We ran PBEsol+D3(BJ) on strontium stannate [R$\bar{3}$] (remark: doubtful: it includes the strain energy of another functional's geometry) and found that its formation energy is -2.40 eV/atom.

We ran r²SCAN on FeSrSbO$_{5}$ [C2/c] and found that its formation energy is -2.12 eV/atom.

We ran r²SCAN on Sc2Mg3Ag [Pmm2] and found that its formation energy is -0.04 eV/atom.

When La2CoGa6 [Fm-3m] is calculated with r²SCAN, the formation energy is -0.55 eV/atom.